First-principles data

- orthorhombic BiNa₂Rb (Cmcm): PBEsol conventional cell volume 641.3 Å³, number of atoms in the cell 16
- NbVMo2 (Imm2): HSE06 conventional cell volume (Z = 2) 122.8 Å³
- tetragonal Ru₂Sc₃Al (P4/mmm): PBEsol conventional cell volume (6 atoms) 101.8 Å³
- rhombohedral LaRbI₂Br₂ (R3̄m): r2SCAN conventional cell volume (hexagonal axes, 18 atoms) 762.8 Å³, volume per atom 42.38 Å³